Computed values

At the r2SCAN meta-GGA level, Mg2AlC in R-3m shows a total magnetic moment of 0.00 μB per formula unit.